Computed values

crystal; symmetry; method; result
Li3WBr6; Fm-3m; DFT (PBEsol); cell volume (40 atoms) 1060 Å³
filled skutterudite BaCo4Sb12; -; r2SCAN meta-GGA; unit cell volume (34 atoms) 781.0 Å³
Ag2CaSnCl6; R3; PBE0; volume of the conventional unit cell (hexagonal axes, Z = 3) 815.1 Å³
rutile stannic oxide; -; DFT (PBEsol); "cell volume (6 atoms) 73.29 Å³; volume per atom 12.21 Å³"